{"compound": "C₁₆H₁₂CuN₈", "space_group": "C2/c", "method": "r2SCAN+rVV10", "width of the fully spin-polarized energy window below the VBM [eV]": 0.13, "opposite-spin CBM relative to the overall CBM [eV]": 1.69}
{"compound": "Ba₂Cu₂RhO₆", "space_group": "C2/m", "method": "r2SCAN+U", "width of the fully spin-polarized energy window below the VBM [eV]": 0.34, "opposite-spin CBM relative to the overall CBM [eV]": 1.23}